At the WC level, LaLuMg₂ in Fm-3m, #225 shows a unit cell volume of 437.0 Å³ and a number of atoms in the cell of 16. According to PET-MAD-S 1.6 (machine-learned potential), Hf₄N₃ in R-3m, #166 has a unit cell volume (hexagonal axes) of 276.6 Å³ and a number of formula units Z of 3. At the r²SCAN level, CdPb₅Se₆ in C2/m, #12 shows a unit cell volume (24 atoms) of 681.7 Å³. At the r²SCAN level, Au₃CuHf₈ in P4/mmm, #123 shows a unit cell volume of 238.8 Å³, a number of formula units Z of 1 and a volume per atom of 19.90 Å³. At the HSE level, Al₅Co₂Ir₂Rh in P4/mmm, #123 (remark: doubtful) shows a unit cell volume of 127.3 Å³ and a number of atoms in the cell of 10. According to vdW-DF, Al₂GaP₂Sb in Imm2, #44 has a unit cell volume of 296.3 Å³, a number of atoms in the cell of 12 and a volume per atom of 24.69 Å³. According to GGA-PBEsol, Cd₂Mg₃Te₁₀Zn₅ in Pm, #6 has a unit cell volume of 615.6 Å³, a number of atoms in the cell of 20 and a volume per atom of 30.78 Å³. According to GGA-PBE, K3NaSn3Se8 in P4/nbm has a unit cell volume of 976.2 Å³, a number of formula units Z of 2 and a volume per atom of 32.54 Å³.